r²SCAN gives Ba2Li2CS (P-6m2) a unit cell volume (6 atoms) of 131.6 Å³ and a volume per atom of 21.93 Å³.

GGA-PBEsol predicts that Ta2CoAl4 (Cm) has a conventional cell volume of 210.6 Å³, a number of atoms in the cell of 14 and a volume per atom of 15.04 Å³.

PET-OMAD-S (machine-learned potential) gives Pt3Zn3SiSn (Amm2) a unit-cell volume of 243.5 Å³ and a number of atoms in the cell of 16.

r²SCAN predicts that MnCu5Be2 (I4/mmm) has a unit cell volume of 174.9 Å³ and a number of atoms in the cell of 16.

r²SCAN predicts that silicon disulfide (Pna2_1) has a unit cell volume (12 atoms) of 265.8 Å³ and a volume per atom of 22.15 Å³.

GGA-PBEsol predicts that Zn2Hg4Se3S3 (P1) has a cell volume (Z = 1) of 295.9 Å³.

HSE gives PbCd3S4 (Cm) a volume of the unit cell of 878.6 Å³, a number of formula units Z of 4 and a volume per atom of 27.46 Å³.

TPSS gives Ag2AuTlTiTe4 (P-42m) a cell volume (9 atoms) of 304.2 Å³.

MACE-MPA-0 (machine-learned potential) gives BaHfSb2O8 (C2/m) a unit cell volume (Z = 2) of 436.9 Å³.

r²SCAN predicts that SrCu4Ga2 (I4/mcm) has a volume of the conventional unit cell of 452.8 Å³, a number of atoms in the cell of 28 and a volume per atom of 16.17 Å³.

r2SCAN+rVV10 predicts that SrAg4Sb2 (R-3m) has a conventional cell volume (hexagonal axes) of 483.4 Å³, a number of atoms in the cell of 21 and a volume per atom of 23.02 Å³.

r2SCAN+rVV10 gives Ba4Sn2O (P21/m) a cell volume of 536.9 Å³ and a number of formula units Z of 2.